formula	symmetry	method	random-phase approximation (RPA) energy cost of separating out solid Cd [eV per Cd atom]
ordered CdSnSb$_{1.5}$P$_{0.5}$	C2, monoclinic	the RPA on a reaction (on r2SCAN's orbitals)	0.08